Simulation summary

compound & space group & theory & least direct gap by evGW0 [eV] \\
\hline
Ag2SiO3 & P212121 & evGW0 from r2SCAN & 2.61 \\
monoclinic SrLaAgS$_{3}$ & C2/m & evGW0 from r2SCAN & 2.48 \\